Calculated properties

MgCd3S2Se2 (Pm, #6) by DFT-HSE06 -> unit cell volume 212.0 Å³, number of atoms in the cell 8